Calculated properties

At the r2SCAN level, trigonal kalsilite (KAlSiO4) shows an electronic part of the relative permittivity (εel) of 2.36, a lowest optical phonon frequency at Γ of 19 1/cm, a highest phonon frequency at Γ with the non-analytical term correction of 1130 1/cm and an average frequency of the IR-active modes of 43 1/cm.
According to r2SCAN, Na2Sb(AsF6)F6 (No. 149) has an electronic part of the relative permittivity (εel) of 1.88, a lowest optical phonon frequency at Γ of 50 1/cm and a highest phonon frequency at Γ with the non-analytical term correction of 743 1/cm.
At the r2SCAN level, Cs4Pb3F10 (No. 7) shows an electronic part of the relative permittivity (εel) of 2.65, a lowest optical phonon frequency at Γ of 17 1/cm, a highest phonon frequency at Γ with the non-analytical term correction of 406 1/cm and an average frequency of the IR-active modes of 67 1/cm.
According to HSE06, calcium thiocyanate (No. 15) has an electronic part of the relative permittivity (εel) of 3.34, a lowest optical phonon frequency at Γ of 77 1/cm and a highest phonon frequency at Γ with the non-analytical term correction of 2173 1/cm.
Experimentally, HfSiO4 (phase not stated) has an electronic permittivity of 3.8. According to r2SCAN, hafnon (hafnium silicate) has an electronic part of the relative permittivity (εel) of 3.70, a lowest optical phonon frequency at Γ of 144 1/cm and a highest phonon frequency at Γ with the non-analytical term correction of 1110 1/cm.
At the r2SCAN level, TlNi2S3 (No. 166) shows an electronic part of the relative permittivity (εel) of 15.71, a lowest optical phonon frequency at Γ of 41 1/cm and a highest phonon frequency at Γ with the non-analytical term correction of 379 1/cm.
At the r2SCAN level, TiTaN3 (No. 161) shows an electronic part of the relative permittivity (εel) of 13.30, a lowest optical phonon frequency at Γ of 7 1/cm and a highest phonon frequency at Γ with the non-analytical term correction of 855 1/cm.
According to r2SCAN, LiBr3·H2O (No. 8) has an electronic part of the relative permittivity (εel) of 3.24.
Experimentally, La2O3 (P-3m1) has an electronic permittivity of 4 (from refractive index squared). At the r2SCAN level, lanthanum oxide (No. 36) shows an electronic part of the relative permittivity (εel) of 4.43, a lowest optical phonon frequency at Γ of 7 1/cm, a highest phonon frequency at Γ with the non-analytical term correction of 561 1/cm and an average frequency of the IR-active modes of 168 1/cm.
According to r2SCAN, CsNbMoO6 (No. 46) has an electronic part of the relative permittivity (εel) of 4.62, a lowest optical phonon frequency at Γ of 44 1/cm, a highest phonon frequency at Γ with the non-analytical term correction of 954 1/cm and an average frequency of the IR-active modes of 102 1/cm.
At the r2SCAN level, soda niter (sodium nitrate) shows an electronic part of the relative permittivity (εel) of 2.21, a minimum optical vibrational frequency of 64 1/cm, a highest phonon frequency at Γ with the non-analytical term correction of 1487 1/cm and a Pekar factor 1/ε∞ − 1/ε_0 of 0.264.
At the r2SCAN level, NaLuTe2 (No. 166) shows an electronic part of the relative permittivity (εel) of 6.64.